Calculated properties

At the DFT-LDA level, CoTa (#221) shows a magnetic moment of 0.00 μB per formula unit. According to hybrid DFT (HSE06), OsMg2TlO6 (#163) has a total magnetic moment of 0.00 μB/formula unit.